Simulation summary

Formula & Symmetry & System & Method & Remark & Result & experiment \\
\hline
MgHfNi & P-62m & - & PBEsol+DMFT & - & linear specific heat coefficient γ 6.051 mJ/(mol K²) & - \\
NiIn with Zn on 5 of 12 In sites & - & - & r2SCAN meta-GGA & it fails the test of stability & volume change relative to the constituent elements -1.68 %; formation enthalpy ΔH$_{f}$ -0.172 eV/atom; signed distance to the convex hull of competing phases (negative if stable) 0.063 eV/atom & - \\
BaCaAgBi & F-43m & - & r²SCAN+rVV10 & - & constant-volume heat capacity at 50 K 65.2 J/(mol K); constant-volume heat capacity at 100 K 88.0 J/(mol K); constant-volume heat capacity at 200 K 96.4 J/(mol K); constant-volume heat capacity at 298 K 98.4 J/(mol K); constant-volume heat capacity at 600 K 99.6 J/(mol K); constant-volume heat capacity at 1000 K 99.6 J/(mol K) & - \\
NF3 & P63mc & - & a learned potential, harmonic, on a structure that the potential relaxed and DFT didn't & - & upper edge divided by lower edge of the lowest-frequency gap in the phonon spectrum computed with a machine-learning force field (1 without a gap) 5.74; MLIP zero-point energy E$_{ZPE}$ 75.4 meV/atom; vibrational entropy at 298 K from a machine-learning potential 130.0 J/(mol K) & - \\
TiPdAu$_{2}$ & Pmmn & - & r2SCAN meta-GGA & - & hull distance 0.0 meV/atom; cohesive energy E$_{c}$ 4.39 eV/atom; D(E$_{F}$) 0.37 per eV per atom; bare linear specific-heat coefficient γ$_{b}$ 3.44 mJ/(mol K²); density 14.1 g cm⁻³; DFT+SOC formation energy -0.509 eV/atom & - \\
Ru$_{2}$Co & C2/c & - & PBEsol+DMFT & - & linear specific heat coefficient γ 12.180 mJ/(mol K²) & - \\
Li$_{6}$ZnO$_{4}$ & P4$_{2}$/nmc & - & r2SCAN meta-GGA & - & phonon entropy S$_{ph}$(50 K) 4 J/(mol K); phonon entropy S$_{ph}$(100 K) 23 J/(mol K); phonon entropy S$_{ph}$(200 K) 89 J/(mol K); phonon entropy S$_{ph}$(298 K) 157 J/(mol K); phonon entropy S$_{ph}$(600 K) 317 J/(mol K); phonon entropy S$_{ph}$(1000 K) 450 J/(mol K) & - \\
CoNi$_{3}$ & I4/mmm & - & PBEsol+DMFT & - & linear specific heat coefficient γ 97.16 mJ/(mol K²) & - \\
SiSe$_{2}$ (silicon(IV) selenide) & Cc & - & DFT (PBEsol) & - & minimum optical phonon frequency ω$_{min}$ at the Γ point (imaginary modes negative) 36.50 cm-1; average linear thermal expansion coefficient at 300 K 14.84 ppm/°C; overall Grueneisen parameter (T = 300 K) 0.629; Cp (300 K) 67.56 J/(mol K); entropy at 298.15 K 101.76 J/(mol K) & SiSe2 (phase not stated): standard entropy = 94.2 J/(mol K) (298 K) \\
In3Se2S2 & C2/m & - & r2SCAN meta-GGA & - & hull distance 54 meV/atom; cohesive energy E$_{c}$ 3.27 eV/atom; D(E$_{F}$) 0.17 per eV per atom; bare linear specific-heat coefficient γ$_{b}$ 2.87 mJ/(mol K²); density 5.60 g cm⁻³ & - \\
Ta$_{6}$Co$_{7}$ & R-3m & - & r2SCAN meta-GGA & - & cohesive energy E$_{c}$ 6.34 eV/atom; D(E$_{F}$) 0.82 per eV per atom; bare linear specific-heat coefficient γ$_{b}$ 25.2 mJ/(mol K²); density 14.21 g cm⁻³; DFT+SOC formation energy -0.132 eV/atom & - \\
Mg$_{6}$Pd$_{5}$As & Immm & - & r2SCAN meta-GGA & - & hull distance 70 meV/atom; cohesive energy E$_{c}$ 3.46 eV/atom; D(E$_{F}$) 0.31 per eV per atom; bare linear specific-heat coefficient γ$_{b}$ 8.8 mJ/(mol K²); density 6.44 g cm⁻³ & - \\
TiV2Ga & Cmcm & - & r2SCAN meta-GGA & - & hull distance 53 meV/atom; cohesive energy E$_{c}$ 4.48 eV/atom; D(E$_{F}$) 0.98 per eV per atom; bare linear specific-heat coefficient γ$_{b}$ 9.24 mJ/(mol K²); density 6.17 g cm⁻³ & - \\
Zr$_{4}$AuC$_{2}$Bi & P-6m2 & - & r2SCAN meta-GGA & - & hull distance 50 meV/atom; cohesive energy E$_{c}$ 6.21 eV/atom; D(E$_{F}$) 0.63 per eV per atom; bare linear specific-heat coefficient γ$_{b}$ 11.84 mJ/(mol K²); density 9.23 g cm⁻³; DFT+SOC formation energy -0.751 eV/atom & - \\
MoIr$_{2}$Co & Ama2 & +3% uniaxial strain along [100], other dimensions held & PBEsol+DMFT & - & linear specific heat coefficient γ 12.532 mJ/(mol K²) & - \\
La$_{2}$Ni$_{3}$CuP$_{4}$ & P-4m2 & - & r2SCAN meta-GGA & - & hull distance 0.0 meV/atom; cohesive energy E$_{c}$ 4.95 eV/atom; D(E$_{F}$) 0.31 per eV per atom; bare linear specific-heat coefficient γ$_{b}$ 7.4 mJ/(mol K²); density 6.79 g cm⁻³ & - \\